First-principles data

According to B3LYP, Pt2Sc2O7 (Fd-3m) has a unit-cell volume of 978.6 Å³ and a number of atoms in the cell of 88.

At the r²SCAN level, Y4HfRh5 (P4/mmm) shows a unit-cell volume of 193.8 Å³, a number of formula units Z of 1 and a volume per atom of 19.38 Å³.